Simulation summary

[HSE06 + spin-orbit coupling] Bi7O5F11 in C2, holes (remark: The holes are so heavy that they may hop rather than move in bands, which the calculation assumes): highest power factor normalised by the relaxation time at 300 K = 8.2 ×10¹⁰ W/(m K² s), highest power factor normalised by the relaxation time at 600 K = 7.3 ×10¹⁰ W/(m K² s), highest power factor normalised by the relaxation time at 900 K = 7.9 ×10¹⁰ W/(m K² s)
[r2SCAN] monoclinic Sr2Ni5B4 in C2/m: Sr 4d PDOS at E_F (states/eV/Sr atom) = 0.18, Ni 3d PDOS at E_F (states/eV/Ni atom) = 0.51, B 2p PDOS at E_F (states/eV/B atom) = 0.26
[PBEsol] monoclinic KLa2NbO6 in C2/m, +1.5% biaxial strain in the (010) plane: volume per atom = 16 A^3/atom
[r2SCAN] tetragonal BaMg2ZnGe in I4mm: main component V_zz of the EFG tensor at Ge = 5.06 ×10²¹ V/m², (V_xx − V_yy)/V_zz at the Ge site = 0.00, Ge quadrupolar coupling magnitude = 24.0 MHz, highest zero-field quadrupole resonance frequency of the Ge nuclei = 4.00 MHz
[r2SCAN] monoclinic MnPd3Cu in C2/c: Cu quadrupolar coupling magnitude = 9.96 MHz, highest zero-field quadrupole resonance frequency of the Cu nuclei = 4.99 MHz
[r2SCAN] cubic MnCu7 (110) in Fm-3m, outermost layer 4 Cu, subsurface MnCu3 and, on the other side, outermost layer MnCu3, subsurface 4 Cu: γ_avg = 1.74 J/m2, average isotropic surface stress (positive = tensile) = 1.7 N/m
[HSE06] TiPt3In2 in P4/mmm, on the lattice of TiRh3In2: calculated bandgap energy = 0.0 eV
[r2SCAN] monoclinic LaScGe2O7 in C2: upper limit of the energy barrier to polarisation reversal = 410 meV atom⁻¹, upper bound on the ideal switching field = 136 MV/cm, total-energy difference E(nonpolar reference) − E(polar) = 410 meV atom⁻¹
[r²SCANh] SnTa2O6 in C2/c: calculated smallest valence-to-conduction band separation at the same k-point = 3.06 eV, calculated E_g^SOC = 3.00 eV, density = 8.25 g/cc, E_hull (compound itself excluded from the hull) = -23 meV atom⁻¹
[B1WC] triclinic C14H16Cl2N2O6 in P-1, at 4 GPa: calculated bandgap energy = 2.4 eV
[Eliashberg theory (on r²SCAN's linear response, with PBEsol's spin-orbit correction)] NbGeSb in P4/nmm: linear specific heat coefficient γ_el (r2SCAN, incl. any SOC correction) = 1.58 mJ/(mol K²), r2SCAN superconducting critical temperature from the anisotropic Eliashberg equations with any spin–orbit coupling (SOC) correction applied = 0.0 K, electron-phonon mass enhancement parameter λ = 0.13, isotropic Migdal–Eliashberg critical temperature = 0.0 K, r2SCAN λ⟨ω²⟩ with spin-orbit correction where applied = 62 meV², Allen-Dynes logarithmic average frequency ω_ln (r2SCAN, any SOC correction included) = 18.7 meV
[r2SCAN] tetragonal AgAu7Zn2 in I4/mmm: (V_xx − V_yy)/V_zz at the Ag site = 0.00, main component V_zz of the EFG tensor at Zn = -3.93 ×10²¹ V/m², (V_xx − V_yy)/V_zz at the Zn site = 0.00, Zn quadrupolar coupling magnitude = 11.6 MHz, highest zero-field quadrupole resonance frequency of the Zn nuclei = 3.48 MHz